Simulation summary

Formula; Symmetry; Theory; Result; observed
Ca3Cu2Al9; Immm, No. 71; r2SCAN meta-GGA; "E_hull 65 meV/atom; cohesion energy 3.59 eV per atom; density of states at the Fermi energy 0.32 per eV per atom; γ_band 10.4 mJ/(mol K²); mass per unit volume 3.04 g cm⁻³"; -
NiCr2Te6; P-31m, No. 162; r²SCAN+rVV10; "E_hull 39 meV/atom; cohesion energy 3.35 eV per atom; density of states at the Fermi energy 0.41 per eV per atom; γ_band 8.64 mJ/(mol K²); mass per unit volume 6.73 g cm⁻³; DFT+SOC formation energy -0.302 eV per atom"; -
Ca2EuCu2O4Cl2; I4/mmm, No. 139; r²SCAN+U; "E_hull 44 meV/atom; density of states at the Fermi energy 0.54 per eV per atom; γ_band 14.0 mJ/(mol K²); mass per unit volume 5.03 g cm⁻³"; -
Th4PSe2S; P2/m, No. 10; r²SCAN+rVV10; "E_hull 0.0 meV/atom; cohesion energy 6.54 eV per atom; density of states at the Fermi energy 0.57 per eV per atom; γ_band 10.80 mJ/(mol K²); mass per unit volume 9.51 g cm⁻³; DFT+SOC formation energy -1.847 eV per atom"; -
TaNb2W2; Cmcm, No. 63; r2SCAN meta-GGA; "E_hull 23 meV/atom; cohesion energy 7.40 eV per atom; density of states at the Fermi energy 0.87 per eV per atom; γ_band 10.30 mJ/(mol K²); mass per unit volume 14.32 g cm⁻³; DFT+SOC formation energy -0.041 eV per atom"; -
Yb2S3; Pnma, No. 62; r2SCAN meta-GGA; "E_hull 77 meV/atom; cohesion energy 4.59 eV per atom; density of states at the Fermi energy 0.81 per eV per atom; γ_band 9.50 mJ/(mol K²); mass per unit volume 7.01 g cm⁻³; DFT+SOC formation energy -2.045 eV per atom"; Yb2S3 (rhombohedral, R-3c): density 6.04 g/cm³ (theoretical density)
Zn2Ga12Al5; C2/m, No. 12; r2SCAN meta-GGA; "E_hull 126 meV/atom; cohesion energy 2.77 eV per atom; density of states at the Fermi energy 0.34 per eV per atom; γ_band 15.4 mJ/(mol K²); mass per unit volume 5.48 g cm⁻³"; -
Rb12PuO7; R-3, No. 148; r²SCAN+rVV10; "E_hull 23 meV/atom; cohesion energy 3.11 eV per atom; density of states at the Fermi energy 0.10 per eV per atom; γ_band 4.6 mJ/(mol K²); mass per unit volume 2.91 g cm⁻³; DFT+SOC formation energy -1.451 eV per atom"; -